Simulation summary

Li2SrMg2Pt [P-3m1], element: Sr
functional: a learned potential, harmonic, on a structure that the potential relaxed and DFT didn't
upper-to-lower edge frequency ratio of the lowest phonon band gap (machine-learning potential, 1 if no gap): 1.26
zero-point energy from a machine-learned potential: 36.5 meV per atom
vibrational contribution to the entropy at T = 298 K (ML potential): 198.6 J/(mol K)
Sr phonon band center (MLIP): 63 1/cm

ordered Hg₀.₅Zn₀.₅Te [P4̄m2, no. 115]
functional: PET-OMAD-S (machine-learned potential)
lowest zone-center optical phonon frequency (negative if imaginary): 29.98 1/cm
mean linear thermal expansivity at 300 K: 8.146 10⁻⁶/K
heat-capacity-weighted average of the mode Grüneisen parameters at 300 K: 0.841
C_p at 300 K: 48.90 J/(mol K)
entropy at 298.15 K: 95.68 J/(mol K)

altaite (PbTe)
functional: DFT (PBE)
mean linear thermal expansivity at 300 K: 23.43 10⁻⁶/K
heat-capacity-weighted average of the mode Grüneisen parameters at 300 K: 2.345
C_p at 300 K: 51.90 J/(mol K)
entropy at 298.15 K: 112.64 J/(mol K)
experimental value: linear thermal expansion coefficient = 19.8 10⁻⁶/K (298 K), Grüneisen parameter = 2 (approximate value), heat capacity = 50.7 J/(mol K), standard entropy = 110 J/(mol K) (altaite, 298.15 K)

B1 LiCl, under an applied pressure of 2.5 GPa
functional: DFT (PBE)
mean linear thermal expansivity at 300 K: 33.98 10⁻⁶/K
heat-capacity-weighted average of the mode Grüneisen parameters at 300 K: 1.813
C_p at 300 K: 48.12 J/(mol K)
entropy at 298.15 K: 55.70 J/(mol K)
experimental value: LiCl (Fm-3m) at ambient pressure: linear thermal expansion coefficient = 43 10⁻⁶/K (273 K), Grüneisen parameter = 1.54 (expansion), heat capacity = 49.6 J/(mol K); LiCl (cubic, Fm-3m) at ambient pressure: standard entropy = 59.3 J/(mol K) (298 K)